Computed values

* Zr4ZnSnC2 (space group P-6m2, hexagonal): r2SCAN plasma frequency 3.53 eV, rms Fermi velocity 4.17 ×10⁵ m/s, resistivity times mean free path 19.7 ×10⁻¹⁶ Ω m², lowest plasma frequency 1.49 eV, highest plasma frequency 4.19 eV, resistivity times mean free path along best axis 14.4 ×10⁻¹⁶ Ω m²
* Ca2Co2GeC (space group Immm): r2SCAN plasma frequency 2.66 eV, rms Fermi velocity 5.21 ×10⁵ m/s, resistivity times mean free path 40.2 ×10⁻¹⁶ Ω m², lowest plasma frequency 0.50 eV, highest plasma frequency 4.29 eV, resistivity times mean free path along best axis 15.9 ×10⁻¹⁶ Ω m²
* VCr3Ni12 (space group P4/mmm, tetragonal): r2SCAN plasma frequency 2.99 eV, rms Fermi velocity 2.13 ×10⁵ m/s, resistivity times mean free path 14.4 ×10⁻¹⁶ Ω m², lowest plasma frequency 2.55 eV, highest plasma frequency 3.19 eV, resistivity times mean free path along best axis 12.7 ×10⁻¹⁶ Ω m²
* La3Ni2Ga4 (space group C2/m, monoclinic): r2SCAN plasma frequency 2.53 eV, rms Fermi velocity 2.86 ×10⁵ m/s, resistivity times mean free path 24.5 ×10⁻¹⁶ Ω m², lowest plasma frequency 1.97 eV, highest plasma frequency 2.85 eV, resistivity times mean free path along best axis 20.7 ×10⁻¹⁶ Ω m²
* Sc8CO3S3 (space group R-3m, rhombohedral): r2SCAN plasma frequency 2.33 eV, rms Fermi velocity 2.90 ×10⁵ m/s, resistivity times mean free path 28.7 ×10⁻¹⁶ Ω m², lowest plasma frequency 1.95 eV, highest plasma frequency 2.50 eV, resistivity times mean free path along best axis 25.4 ×10⁻¹⁶ Ω m²
* LaPd10Cu2 (space group Fmmm): r2SCAN plasma frequency 3.13 eV, rms Fermi velocity 2.61 ×10⁵ m/s, resistivity times mean free path 15.6 ×10⁻¹⁶ Ω m², lowest plasma frequency 2.68 eV, highest plasma frequency 3.69 eV, resistivity times mean free path along best axis 13.3 ×10⁻¹⁶ Ω m²
* HfPTe (space group Immm, orthorhombic): r2SCAN plasma frequency 1.06 eV, rms Fermi velocity 3.89 ×10⁵ m/s, resistivity times mean free path 177 ×10⁻¹⁶ Ω m², lowest plasma frequency 0.94 eV, highest plasma frequency 1.21 eV, resistivity times mean free path along best axis 151 ×10⁻¹⁶ Ω m²
* Na2ZrOsO6 (space group Fm-3m, cubic): r2SCAN plasma frequency 2.17 eV, rms Fermi velocity 2.71 ×10⁵ m/s, resistivity times mean free path 29.6 ×10⁻¹⁶ Ω m²
* TaIr3 (space group P63/mmc, hexagonal): r2SCAN plasma frequency 5.01 eV, rms Fermi velocity 6.65 ×10⁵ m/s, resistivity times mean free path 13.4 ×10⁻¹⁶ Ω m², lowest plasma frequency 4.60 eV, highest plasma frequency 5.76 eV, resistivity times mean free path along best axis 10.2 ×10⁻¹⁶ Ω m²
* Sc3CoAl5 (space group Amm2): r2SCAN plasma frequency 2.54 eV, rms Fermi velocity 3.05 ×10⁵ m/s, resistivity times mean free path 24.8 ×10⁻¹⁶ Ω m², lowest plasma frequency 2.08 eV, highest plasma frequency 3.24 eV, resistivity times mean free path along best axis 16.4 ×10⁻¹⁶ Ω m²
* Ag2PbPdBr8 (space group P2/m, monoclinic): r2SCAN+rVV10 plasma frequency 1.15 eV, rms Fermi velocity 2.02 ×10⁵ m/s, resistivity times mean free path 90.0 ×10⁻¹⁶ Ω m², lowest plasma frequency 0.54 eV, highest plasma frequency 1.81 eV, resistivity times mean free path along best axis 41.2 ×10⁻¹⁶ Ω m²
* ZrZn12 (space group I4/mmm): r2SCAN plasma frequency 5.29 eV, rms Fermi velocity 7.69 ×10⁵ m/s, resistivity times mean free path 15.4 ×10⁻¹⁶ Ω m², lowest plasma frequency 4.82 eV, highest plasma frequency 6.11 eV, resistivity times mean free path along best axis 11.4 ×10⁻¹⁶ Ω m²
* CoRuIr2 (space group I4/mmm, tetragonal): r2SCAN plasma frequency 7.06 eV, rms Fermi velocity 4.83 ×10⁵ m/s, resistivity times mean free path 5.30 ×10⁻¹⁶ Ω m², lowest plasma frequency 6.00 eV, highest plasma frequency 7.53 eV, resistivity times mean free path along best axis 4.86 ×10⁻¹⁶ Ω m²
* CaMn2B6 (space group Immm, orthorhombic): r2SCAN plasma frequency 2.88 eV, rms Fermi velocity 3.60 ×10⁵ m/s, resistivity times mean free path 22.6 ×10⁻¹⁶ Ω m², lowest plasma frequency 2.37 eV, highest plasma frequency 3.68 eV, resistivity times mean free path along best axis 13.9 ×10⁻¹⁶ Ω m²
* ThCr2Si2-type BaCo2As2: r2SCAN plasma frequency 3.12 eV, rms Fermi velocity 3.55 ×10⁵ m/s, resistivity times mean free path 19.1 ×10⁻¹⁶ Ω m², lowest plasma frequency 2.58 eV, highest plasma frequency 3.36 eV, resistivity times mean free path along best axis 16.4 ×10⁻¹⁶ Ω m²
* RhTi3Se6 (space group R-3, rhombohedral): r2SCAN plasma frequency 2.42 eV, rms Fermi velocity 2.68 ×10⁵ m/s, resistivity times mean free path 24.2 ×10⁻¹⁶ Ω m², lowest plasma frequency 2.31 eV, highest plasma frequency 2.47 eV, resistivity times mean free path along best axis 23.1 ×10⁻¹⁶ Ω m²